Computed values

With r²SCAN, we obtain for CsEuS₂O₈ (No. 147) a hole mass (in the ab plane) of 9.4 m_e. Calculations on the Re (101̄0)/monolayer α-In₂Se₃ (tetrahedral In down) contact with r2SCAN+rVV10 with HSE06 band edges (remark: the sheet didn't stay whole; this method failed a lab check: a barrier's change between two contacts, against spectra) yield an electron barrier of 0.262 eV and a hole barrier of 1.28 eV. Calculations on PbMnO(BO3) (Pnma) with r2SCAN+U yield a field gradient Vzz (Pb) of -21.3 ×10²¹ V/m², a field gradient's asymmetry (Pb) of 0.89, a field gradient Vzz (Mn) of -1.72 ×10²¹ V/m², a field gradient's asymmetry (Mn) of 0.41, a quadrupole coupling size (Mn) of 13.7 MHz and a highest NQR line (Mn) of 3.99 MHz. Calculations on K2BaHfW2O9 (P3m1) with r²SCAN yield a bulk modulus of 199 GPa. Calculations on the (001) surface of InAs (P42/mnm) (8.6 Å film) with PBEsol yield a surface ionization energy of 5.09 eV. In experiments on InAs (F-43m), the surface ionisation energy is 5.3 eV (photoemission threshold). Calculations on Ce6RuTe2 (P-62m) with r2SCAN+rVV10 (remark: the magnetic order is undecided) yield a net magnetic moment of 0.00 μB/atom. Calculations on PtFeNb₁₄ (No. 123) with r²SCAN (remark: metallic, and in good metals electrons carry most of the heat) yield a bulk over shear modulus of 2.97, a longitudinal sound speed of 5.33 km/s, a transverse sound speed of 2.57 km/s, a mean sound speed of 2.89 km/s, a Debye temperature of 332 K and a minimum lattice thermal conductivity of 0.87 W/(m K). With r²SCAN, we obtain for RhNiCr₂ (No. 123) an interband ε2 (3 eV) of 24 and an interband ε2 (5 eV) of 6.3. With r²SCAN, we obtain for Ag₃BaF₆ (No. 65) (remark: the magnetic order is undecided) a largest atomic moment of 0.47 μB, a magnetisation of 0.06 T and a lead of parallel spins over the best other order of 1 meV per magnetic atom. With r2SCAN with HSE06 band edges, we obtain for Zrᵢ in ZrSr₂O₄ (No. 55) (remark: further charges may be stable) a transition level above valence band (+1/0) of 4.26 eV and a transition level below conduction band (+1/0) of 0.85 eV. Calculations on ZrMoN2 (P-6) with HSE06 yield a density of states within about 0.4 eV of the Fermi level of 0.155 states/eV per atom. With r²SCAN, we obtain for Ba₅Sb₃ (No. 193) (remark: the magnetic order is undecided) a net magnetic moment of 0.12 μB/atom. With r2SCAN+rVV10, we obtain for Sn2Te3 (R-3m) an energy of the cheapest swap of two unlike atoms of 1.21 eV. With HSE06, we obtain for D03 triiron silicide (uniaxial strain ε = +1.2% along [001]) (remark: doubtful) an energy relative to the unstrained cell of -11.58 meV/atom and a uniaxial stress, positive in tension of -5.787 GPa. Calculations on TiCr₃GaSe₈ (No. 160) with r2SCAN and PBEsol+U yield a highest polar longitudinal frequency of 326 cm-1. Calculations on Pd₈Cr₂Si (No. 71) with r²SCAN yield a states at the Fermi level per eV per atom of its element (Cr 3d) of 1.50, a states at the Fermi level per eV per atom of its element (Pd 4d) of 0.40 and a states at the Fermi level per eV per atom of its element (Si 3p) of 0.20. With r²SCAN, we obtain for BiOSe (I4/mmm) (remark: elastically unstable) a density of 8.14 g/cm³. With r²SCAN, we obtain for Mg4PtAu3 (P4/mmm) an elastic constant (C11) of 113 GPa, an elastic constant (C12) of 95.6 GPa, an elastic constant (C13) of 92.7 GPa, an elastic constant (C33) of 118 GPa, an elastic constant (C44) of 62.2 GPa and an elastic constant (C66) of 63.1 GPa. With r2SCAN+rVV10, we obtain for ZnTeI (C2/m) a formation energy of -0.49 eV/atom. With MACE-MPA-0 (machine-learned potential), we obtain for CdPb₃S₂Se₂ (No. 166) an elastic constant C44 of 24.26 GPa, a Poisson's ratio (Hill average) of 0.369, a longitudinal speed of sound in a polycrystal of 3.078 km/s, a transverse speed of sound in a polycrystal of 1.403 km/s and an elastic Debye temperature of 157.4 K. Calculations on Cd_Sn in wurtz-kesterite SnCdAg₂S₄ (optimal growth conditions for forming the defect) with r2SCAN+rVV10 with HSE06 band edges yield a formation energy with Fermi level at valence band top (charge -2) of 3.50 eV. Calculations on Rh6CuAl5 (Cmmm) with r²SCAN yield an elastic constant (C44) of 124 GPa, an elastic constant (C55) of 124 GPa and an elastic constant (C66) of 93.8 GPa. Calculations on TiCsO₆I (No. 149) with MACE-MPA-0 (machine-learned potential) yield a volume of 18.5 Å³/atom. Calculations on BiNaRb₂ (No. 194) with r2SCAN+rVV10 shifted to the HSE06 gap yield a calculated onset above band gap of 0.24 eV, an onset of direct absorption at 10 per μm of 1.77 eV, a direct absorption at 589 nm of 38 per μm and an efficiency of an ideal solar cell 0.5 μm thick by direct absorption of 7.4 %.